Formula; Symmetry; Theory; Remark; Result
zinc-blende sodium chloride; -; r²SCAN; -; total spin moment per formula unit 0.00 μB
hexagonal CrPb2; #181; LAK; another spin order may be lower; net moment 4.16 μB/formula unit